Al6(BO3)5F3 [P63/m] (T/K = 300) was studied in DFT (r2SCAN), where its lattice contribution to the thermal conductivity equals 15 W/m·K, its isotopically pure lattice thermal conductivity equals 15 W/m·K, its lattice thermal conductivity at a grain size of 100 nm equals 9.2 W/m·K, its phonon thermal diffusivity Dph equals 5.8 mm²/s, its ρc_v equals 2.67 MJ/(m³ K) and its Cv-weighted anharmonic phonon linewidth as % of frequency equals 0.57.
Within DFT (r2SCAN), Ca2Pt3O8 [R-3m] (T/K = 300) is found to have a κL along a of 32 W/m·K, a phonon thermal conductivity along b of 32 W/m·K and a c-axis lattice thermal conductivity of 16 W/m·K.